DFT results

crystal	symmetry	theory	result
TiSi₃	#11	r²SCAN	magnetic moment 0.00 μB/formula unit
zinc-blende AlN	-	HSE	magnetic moment per formula unit 0.00 μB